Calculated properties

LuInOSe<sub>2</sub> (P4/nmm, no. 129) by MACE-MPA-0 (machine-learned potential) → shear modulus (Hill average) 26.08 GPa, Young's modulus (Hill average) 69.38 GPa, elastic constant C11 110.8 GPa, elastic constant C12 35.05 GPa, elastic constant C13 56.99 GPa, elastic constant C33 93.02 GPa
In<sub>6</sub>S<sub>7</sub> (hexaindium heptasulfide) (P2<sub>1</sub>/m, no. 11) by r2SCAN → electrons per atom (filled shells, In 5s) 1.1, band centre from the valence band top (filled shells, In 5s) -5.36 eV, electrons per atom (filled shells, In 5p) 1.4, electrons per atom (filled shells, S 3p) 4.6, band centre from the valence band top (filled shells, S 3p) -3.28 eV
TlH3F4 (R-3c) by HSE06 → computed least direct gap 6.77 eV, computed band gap with spin-orbit coupling 6.00 eV, computed least direct gap with spin-orbit coupling 6.43 eV
YCu<sub>11</sub>Si (C2/m, no. 12) by r2SCAN → plasma frequency 4.82 eV, rms Fermi velocity 5.79 ×10⁵ m/s, resistivity times mean free path 13.1 ×10⁻¹⁶ Ω m², lowest plasma frequency 4.36 eV, highest plasma frequency 5.17 eV, resistivity times mean free path along best axis 11.7 ×10⁻¹⁶ Ω m²
Zn<sub>3</sub>Co<sub>2</sub>Fe<sub>12</sub>O<sub>24</sub> (Imm2, no. 44) by r2SCAN+U → site moments (Co) -2.75 μB
MoCoNi<sub>6</sub> (Amm2, no. 38) by r2SCAN → mean Bader basin volume (Mo) 12.7 Å³, mean Bader basin volume (Co) 10.6 Å³, mean Bader basin volume (Ni) 10.9 Å³
LaCrIrO<sub>6</sub> (P-31c, no. 163) by r2SCAN+U → rms displacement at 298 K (O, c) 0.098 Å, rms displacement at 298 K (O, perpendicular to c) 0.088 Å
CsYCdSe<sub>3</sub> (Cmcm, no. 63), N<sub>Se</sub>, 4c site (0, 0.94, 0.25) by r2SCAN+rVV10 with HSE06 band edges (remark: further charges may be stable) → emission width at 300 K (electron capture at charge 0) 0.43 eV
P6<sub>3</sub>mc CdSe(10-10)/P-3m1 MgI<sub>2</sub>(0001) stack by r2SCAN+rVV10 with HSE06 band edges → valence offset (film less substrate) 0.835 eV, conduction offset (film less substrate) -1.85 eV
6R-lead iodide (R-3m, no. 166), calculated at 300 K by r2SCAN+rVV10 → lattice thermal conductivity (a) 1.0 W/(m K), lattice thermal conductivity (b) 1.0 W/(m K), lattice thermal conductivity (c) 0.50 W/(m K)
Ca4Te3Br2 (C2/m) by r2SCAN+rVV10 → field gradient Vzz (Br) 4.22 ×10²¹ V/m², field gradient's asymmetry (Br) 0.78, quadrupole coupling size (Br) 31.5 MHz, highest NQR line (Br) 17.3 MHz
pyrargyrite silver thioantimonite by r2SCAN → nearest neighbours (Ag–S) 2.44 Å, nearest neighbours (Sb–S) 2.47 Å
Eu6Mg7H26 (C2/m) by r2SCAN → effective density of valence states at 300 K 6.8e+20 per cm³, distance to the next valence band of its spin 0.00 eV, distance to the valence top of the other spin 2.64 eV
Mg<sub>2</sub>RuZn<sub>3</sub> (R-3m, no. 166) by r2SCAN → mean Bader basin volume (Mg) 6.4 Å³, mean Bader basin volume (Ru) 28.1 Å³, mean Bader basin volume (Zn) 17.8 Å³
ScPd<sub>4</sub>Zn<sub>3</sub> (R-3m, no. 166) by r2SCAN → states at the Fermi level 0.47 per eV per atom
La<sub>3</sub>Ta<sub>2</sub>N<sub>5</sub>S<sub>2</sub> (I4/mmm, no. 139) by GW (G₀W₀@r2SCAN) → computed band gap 0.89 eV